First-principles data

amorphous Ta2O5, Os on Ta's site
functional: HSE06
remark: this method missed its lab check; a learned potential made the glass; often inside a band
standard deviation of the site distribution of vertical levels for the -2 to -3 transition, referenced to the valence band top: 0.12 eV

amorphous La–Hf–O (18.2 at.% La, 18.2 at.% Hf and 63.6 at.% O), O<sub>i</sub>
functional: HSE06
remark: this method missed its lab check; a learned potential made the glass; only 3 of 6 sites gave a value
standard deviation of the site distribution of vertical levels for the -2 to -1 transition, referenced to the valence band top: 0.04 eV

amorphous Si–O (33.3 at.% Si and 66.7 at.% O), C<sub>O</sub>
functional: HSE06
remark: this method missed its lab check; a learned potential made the glass; HSE06 spreads holes too much in silica
standard deviation of the site distribution of vertical levels for the +2 to +1 transition, referenced to the valence band top: 0.34 eV
standard deviation of the site distribution of vertical levels for the +1 to 0 transition, referenced to the valence band top: 0.36 eV
standard deviation of the site distribution of vertical levels for the 0 to +1 transition, referenced to the valence band top: 0.15 eV
standard deviation of the site distribution of vertical levels for the 0 to -1 transition, referenced to the valence band top: 0.13 eV
standard deviation of the site distribution of vertical levels for the -1 to 0 transition, referenced to the valence band top: 1.15 eV
standard deviation of the site distribution of vertical levels for the -2 to -1 transition, referenced to the valence band top: 1.09 eV

amorphous Al–Hf–O (25 at.% Al, 12.5 at.% Hf and 62.5 at.% O), Va<sub>Al</sub>
functional: HSE06
remark: this method missed its lab check; a learned potential made the glass
standard deviation of the site distribution of vertical levels for the -2 to -3 transition, referenced to the valence band top: 0.38 eV

amorphous TeO2, S on O's site
functional: HSE06
remark: this method missed its lab check; a learned potential made the glass; often inside a band
standard deviation of the site distribution of vertical levels for the 0 to +1 transition, referenced to the valence band top: 0.13 eV

amorphous Si–N–O (40 at.% Si, 40 at.% N and 20 at.% O), Zr<sub>Si</sub>
functional: HSE06
remark: this method missed its lab check in oxides; a learned potential made the glass
standard deviation of the site distribution of vertical levels for the -1 to 0 transition, referenced to the valence band top: 0.65 eV

amorphous ZrO2, S on Zr's site
functional: HSE06
remark: this method missed its lab check; a learned potential made the glass
standard deviation of the site distribution of vertical levels for the +1 to 0 transition, referenced to the valence band top: 0.27 eV
standard deviation of the site distribution of vertical levels for the -1 to 0 transition, referenced to the valence band top: 0.41 eV

amorphous Al–N (50 at.% Al and 50 at.% N), Cu<sub>i</sub>
functional: HSE06
remark: this method missed its lab check in oxides; a learned potential made the glass; only 3 of 6 sites gave a value
standard deviation of the site distribution of vertical levels for the 0 to -1 transition, referenced to the valence band top: 0.60 eV

amorphous La2O3, interstitial C
functional: HSE06
remark: this method missed its lab check; a learned potential made the glass
standard deviation of the site distribution of vertical levels for the -1 to -2 transition, referenced to the valence band top: 0.08 eV
standard deviation of the site distribution of vertical levels for the -2 to -1 transition, referenced to the valence band top: 0.17 eV
standard deviation of the site distribution of vertical levels for the -3 to -2 transition, referenced to the valence band top: 0.09 eV
standard deviation of the site distribution of vertical levels for the -3 to -4 transition, referenced to the valence band top: 0.12 eV
standard deviation of the site distribution of vertical levels for the -4 to -3 transition, referenced to the valence band top: 0.10 eV

amorphous Zr–Al–O (18.2 at.% Zr, 18.2 at.% Al and 63.6 at.% O), Ta<sub>Zr</sub>
functional: HSE06
remark: this method missed its lab check; a learned potential made the glass
standard deviation of the site distribution of vertical levels for the 0 to +1 transition, referenced to the valence band top: 0.26 eV
standard deviation of the site distribution of vertical levels for the -1 to 0 transition, referenced to the valence band top: 0.31 eV

amorphous Ge–O (33.3 at.% Ge and 66.7 at.% O), Ni<sub>Ge</sub>
functional: HSE06
remark: this method missed its lab check; a learned potential made the glass; often inside a band
standard deviation of the site distribution of vertical levels for the 0 to +1 transition, referenced to the valence band top: 0.10 eV
standard deviation of the site distribution of vertical levels for the -1 to -2 transition, referenced to the valence band top: 0.19 eV

amorphous In–Ga–Zn–O (14.3 at.% In, 14.3 at.% Ga, 14.3 at.% Zn and 57.1 at.% O), W<sub>Ga</sub>
functional: HSE06
remark: this method missed its lab check; a learned potential made the glass
standard deviation of the site distribution of vertical levels for the +2 to +3 transition, referenced to the valence band top: 0.15 eV